Computed values

r2SCAN+rVV10 run on Sr3Ga2O6 in P1, #1 finished: cell volume (Z = 3) = 527.3 Å³, volume per atom = 15.98 Å³
rVV10 run on cristobalite-like boron orthophosphate finished: cell volume = 127.1 Å³, number of formula units Z = 2
r2SCAN+rVV10 run on CuCdGe3As5 in P1, #1 finished: cell volume = 229.8 Å³, number of formula units Z = 1
PBEsol run on PtAu2Cu in Cmmm, #65 finished: cell volume = 121.9 Å³, number of formula units Z = 2